Simulation summary

At the r²SCAN level, the (11-20) surface plane of zinc manganese sulfide ZnMnS2 [P3m1] (top layer ZnMnS2, then ZnMnS2) shows a magnetic moment within the atomic spheres of the uppermost Mn atoms of 4.17 Bohr magnetons. At the r²SCAN level, the (100) intermetallic Ti4AlBi2 surface [I4/mcm] (top layer Ti, then Bi) shows a magnetic moment within the atomic spheres of the uppermost Ti atoms of 0.90 Bohr magnetons. At the r²SCAN level, the (001) surface plane of silver magnesium fluoride Ag3MgF6 [P21/c] (top layer Ag, then F) shows a magnetic moment within the atomic spheres of the uppermost Ag atoms of 0.02 Bohr magnetons. According to r²SCAN, the (110) intermetallic Zr2Cr3Mn surface [C2/m] (top layer half a layer of Cr, then Zr) has a magnetic moment within the atomic spheres of the uppermost Cr atoms of 3.55 Bohr magnetons and a magnetic moment within the atomic spheres of the uppermost Mn atoms of 3.30 Bohr magnetons. According to r²SCAN+U, the (10-10) 2H-BaMnO3 surface [P63/mmc] (top layer Ba, then O) has a magnetic moment within the atomic spheres of the uppermost Mn atoms of 2.52 Bohr magnetons. According to r²SCAN+U, the (10-2) surface plane of sodium iron molybdenum oxide NaFeMo2O8 [C2/c] (top layer O, then O) has a magnetic moment within the atomic spheres of the uppermost Fe atoms of 3.93 Bohr magnetons. According to r²SCAN+U, the (10-11) MnO8S2Sr surface [R-3] (top layer O, then half a layer of Mn and O) has a magnetic moment within the atomic spheres of the uppermost Mn atoms of 4.16 Bohr magnetons. At the r²SCAN level, the (001) Magnéli phase O7V4 surface (top layer O, then VO) shows a magnetic moment within the atomic spheres of the uppermost V atoms of 1.26 Bohr magnetons. According to r²SCAN+rVV10, the (0001) surface of 2H-TaSe2 [P63/mmc] (ending in Se over Ta) has a magnetic moment within the atomic spheres of the uppermost Ta atoms of 0.27 Bohr magnetons. According to r²SCAN, the (101) surface plane of barium iron sulfide Ba6Fe8S15 [I4/m] (top layer half a layer of S, then Fe) has a magnetic moment within the atomic spheres of the uppermost Fe atoms of 3.00 Bohr magnetons. At the r²SCAN+U level, the (021) surface plane of strontium tungsten oxide SrW2O6 [C2/m] (top layer O, then O and W) shows a magnetic moment within the atomic spheres of the uppermost W atoms of 0.35 Bohr magnetons. At the r²SCAN level, the (101) intermetallic CoSn2 surface [I4/mcm] (top layer Sn, then Co) shows a magnetic moment within the atomic spheres of the uppermost Co atoms of 1.24 Bohr magnetons. According to r²SCAN+U, the (10-11) GeMnO3 ilmenite surface (top layer O, then Ge) has a magnetic moment within the atomic spheres of the uppermost Mn atoms of 4.05 Bohr magnetons. According to r²SCAN+U, the (10-1) surface plane of calcium aluminum molybdenum oxide Ca2AlMoO6 [P21/c] (top layer 2 O, then O) has a magnetic moment within the atomic spheres of the uppermost Mo atoms of 0.44 Bohr magnetons. At the r²SCAN level, the (100) surface of U3Fe4Ge4 [Immm] (ending in U3Fe4Ge4 over U3Fe4Ge4) shows a magnetic moment within the atomic spheres of the uppermost Fe atoms of 2.89 Bohr magnetons and a magnetic moment within the atomic spheres of the uppermost U atoms of 2.61 Bohr magnetons. According to r²SCAN+U, the (101) distorted infinite-layer CaFeO2 surface (top layer O, then Fe) has a magnetic moment within the atomic spheres of the uppermost Fe atoms of 3.09 Bohr magnetons.